First-principles data

Pt8Co [I4/mmm, tetragonal] by DFT (r2SCAN) → percent change in lattice parameter a per 1% change in volume 0.34, linear strain along c (%) per 1% increase in volume 0.33
NbTaTi2C3(11-20) surface [R3m, rhombohedral], 7.7 Å slab by DFT (r2SCAN) → average nearest-neighbor distance 2.072 Å, slab thickness d between the centres of the outermost atoms 6.269 Å, minimum atomic pair distance r_min 2.008 Å